Crystal & Space group & Case & Method & Remark & Result \\
\hline
TaFe4Zn & F-43m, No. 216 & - & GAM & - & DOS near EF (about ±0.4 eV) 0.880 states/eV per atom; spin polarisation near the Fermi level -36.21 %; largest atomic spin magnetic moment 2.323 μB \\
HfSnPt3Se10 & P3m1, No. 156 & external pressure of 1.5 GPa & HISS & - & DOS near EF (about ±0.4 eV) 0.061 states/eV per atom \\
Ga5AlN3As3 & P3m1, No. 156 & - & r²SCAN & - & DOS near EF (about ±0.4 eV) 0.062 states/eV per atom \\
Hf3Ti2S5Se5 & Cm, No. 8 & - & rev-vdW-DF2 & - & DOS near EF (about ±0.4 eV) 0.234 states/eV per atom \\
Mn3Pt5 & P2/m, No. 10 & +1% (001) biaxial strain, out-of-plane dimension fixed & HISS & - & DOS near EF (about ±0.4 eV) 0.333 states/eV per atom; largest atomic spin magnetic moment 4.432 μB \\
SrMg2Zn2In2 & R-3m, No. 166 & neutral missing Zn atom, 49 atoms per supercell & GGA-PBEsol & - & DOS near EF (about ±0.4 eV) 0.344 states/eV per atom \\
YRu3AlSn & P6/mmm, No. 191 & - & HSE & - & DOS near EF (about ±0.4 eV) 0.608 states/eV per atom \\
WMoC & Pca21, No. 29 & uniaxial [001] strain of -1.6% & r²SCAN & - & DOS near EF (about ±0.4 eV) 0.511 states/eV per atom; energy relative to the unstrained structure 4.169 meV atom⁻¹; uniaxial tensile stress (negative in compression) -6.537 GPa \\
PdCoO2 delafossite & - & - & OFR2 & - & DOS near EF (about ±0.4 eV) 0.246 states/eV per atom \\
YCoAl4 & Cmcm & - & GGA-PBEsol & - & DOS near EF (about ±0.4 eV) 0.389 states/eV per atom \\
Ba2Nb5O9 & P4/mmm & - & r²SCAN & - & DOS near EF (about ±0.4 eV) 0.176 states/eV per atom \\
ZrTiAs2Se2 & C2/c, No. 15 & - & GGA-PBEsol & - & DOS near EF (about ±0.4 eV) 0.210 states/eV per atom; relative energy vs. Imm2 ordering 3.377 meV atom⁻¹ \\
Ni6AuCu2Sn3 & I4/mmm, No. 139 & neutral missing Ni atom (8-fold site), 24 atoms per supercell & LDA & - & DOS near EF (about ±0.4 eV) 0.597 states/eV per atom \\
Ta2W3S8Se2 & P1, No. 1 & vanadium substituting for Ta (site 2 of 2), on 1 of 4 sublattice sites & HISS & doubtful: the average over energy may be far from the value at the Fermi level itself, and can even change the other way & DOS near EF (about ±0.4 eV) 0.128 states/eV per atom \\
Ti3Mo13 & Amm2, No. 38 & - & AM05 & - & DOS near EF (about ±0.4 eV) 0.635 states/eV per atom \\
YIrSi3 & I4mm, No. 107 & Ga substituting for Si (5-fold site), on 1 of 15 sublattice sites & LDA & - & DOS near EF (about ±0.4 eV) 0.286 states/eV per atom \\